Computed values

With DFT (LDA), we obtain for monoclinic Cd2HgZnS3Se in Pm, monoclinic a unit cell volume of 186.4 Å³ and a number of atoms in the cell of 8.

Calculations on rhombohedral lead cadmium telluride PbCd5Te6 in R3, rhombohedral with DFT-r2SCAN yield a unit cell volume (hexagonal axes) of 1335 Å³ and a number of atoms in the cell of 36.

Calculations on rhombohedral intermetallic Ru2RhNi2Al5 in R-3m, rhombohedral with DFT-r2SCAN yield a unit cell volume (hexagonal axes, 30 atoms) of 379.8 Å³.

With DFT-r2SCAN, we obtain for monoclinic LiB3N in P21/c, monoclinic a unit cell volume of 161.6 Å³, a number of formula units Z of 4 and a volume per atom of 8.080 Å³.

Calculations on cubic rubidium barium iridium hydride RbBaIrH6 in F-43m, cubic with DFT-r2SCAN yield a unit cell volume (36 atoms) of 543.2 Å³.

Calculations on tetragonal intermetallic TiNi4 in I4/m, tetragonal with optPBE-vdW yield a unit cell volume of 117.6 Å³ and a number of formula units Z of 2.

With DFT-PBEsol, we obtain for cubic Se3S in Im-3m, cubic a unit cell volume of 163.0 Å³ and a number of atoms in the cell of 8.

Calculations on rhombohedral Pb3Cd2SeTe4 in R-3m, rhombohedral with DFT-PBEsol yield a unit cell volume (hexagonal axes) of 891.2 Å³, a number of formula units Z of 3 and a volume per atom of 29.71 Å³.